- CdCr2SeS3 [Imm2]: r2SCAN saturation magnetic polarisation J_s 0.50 T